At the r²SCAN+rVV10 level, AuCs4I7 in C2/m shows an electrons per atom (filled shells, Cs 5p) of 6.0, a band centre from the Fermi level (filled shells, Cs 5p) of -8.23 eV, an electrons per atom (filled shells, Au 5d) of 9.5, a band centre from the Fermi level (filled shells, Au 5d) of -3.53 eV, an electrons per atom (filled shells, I 5p) of 5.5 and a band centre from the Fermi level (filled shells, I 5p) of -2.06 eV.